Calculated properties

Na2Mg3F8 [C2/m] / r²SCAN shifted to the HSE06 gap / absorption threshold for vertical transitions at α = 1 μm⁻¹ 9.20 eV / theoretical absorption onset relative to the band gap 0.19 eV / absorption threshold for vertical transitions at α = 10 μm⁻¹ 9.65 eV / direct optical absorption coefficient α at λ = 589 nm 0.00 per μm / ideal solar conversion efficiency of a 0.5 micron thick PV cell without phonon-assisted absorption 0.0 %
orthorhombic NaLaTi2O6 (sodium lanthanum titanate) [#31] / r²SCAN shifted to the HSE06 gap / absorption threshold for vertical transitions at α = 1 μm⁻¹ 3.84 eV / theoretical absorption onset relative to the band gap 0.17 eV / absorption threshold for vertical transitions at α = 10 μm⁻¹ 4.16 eV / direct optical absorption coefficient α at λ = 589 nm 0.00 per μm / ideal solar conversion efficiency of a 0.5 micron thick PV cell without phonon-assisted absorption 0.2 %
orthorhombic SrSnO3 (strontium tin oxide) [#20] / r²SCAN shifted to the HSE06 gap / absorption threshold for vertical transitions at α = 1 μm⁻¹ 4.10 eV / theoretical absorption onset relative to the band gap 0.38 eV / absorption threshold for vertical transitions at α = 10 μm⁻¹ 5.22 eV / direct optical absorption coefficient α at λ = 589 nm 0.00 per μm / ideal solar conversion efficiency of a 0.5 micron thick PV cell without phonon-assisted absorption 0.1 %
monoclinic Cs5ClF4 [#12] / r²SCAN+rVV10 shifted to the HSE06 gap / absorption threshold for vertical transitions at α = 1 μm⁻¹ 6.85 eV / theoretical absorption onset relative to the band gap 0.17 eV / absorption threshold for vertical transitions at α = 10 μm⁻¹ 7.54 eV / direct optical absorption coefficient α at λ = 589 nm 0.00 per μm / ideal solar conversion efficiency of a 0.5 micron thick PV cell without phonon-assisted absorption 0.0 %
hexagonal Nd3MnAlS7 [#173] / r²SCAN shifted to the HSE06 gap (remark: 4f levels left out) / absorption threshold for vertical transitions at α = 1 μm⁻¹ 2.99 eV / theoretical absorption onset relative to the band gap 0.11 eV / absorption threshold for vertical transitions at α = 10 μm⁻¹ 3.42 eV / direct optical absorption coefficient α at λ = 589 nm 0.00 per μm / ideal solar conversion efficiency of a 0.5 micron thick PV cell without phonon-assisted absorption 4.5 %
tetragonal GaVO4 (gallium orthovanadate) [#82] / r²SCAN shifted to the HSE06 gap / absorption threshold for vertical transitions at α = 1 μm⁻¹ 5.27 eV / theoretical absorption onset relative to the band gap 0.26 eV / absorption threshold for vertical transitions at α = 10 μm⁻¹ 5.32 eV / direct optical absorption coefficient α at λ = 589 nm 0.00 per μm / ideal solar conversion efficiency of a 0.5 micron thick PV cell without phonon-assisted absorption 0.0 %
monoclinic RbCr5O8 [#12] / r²SCAN+U shifted to the HSE06 gap / absorption threshold for vertical transitions at α = 1 μm⁻¹ 4.45 eV / theoretical absorption onset relative to the band gap 0.23 eV / absorption threshold for vertical transitions at α = 10 μm⁻¹ 4.78 eV / direct optical absorption coefficient α at λ = 589 nm 0.00 per μm / ideal solar conversion efficiency of a 0.5 micron thick PV cell without phonon-assisted absorption 0.0 %
orthorhombic RbBi(SCN)4 [#18] / r²SCAN shifted to the HSE06 gap / absorption threshold for vertical transitions at α = 1 μm⁻¹ 3.66 eV / theoretical absorption onset relative to the band gap 0.06 eV / absorption threshold for vertical transitions at α = 10 μm⁻¹ 3.77 eV / direct optical absorption coefficient α at λ = 589 nm 0.00 per μm / ideal solar conversion efficiency of a 0.5 micron thick PV cell without phonon-assisted absorption 0.7 %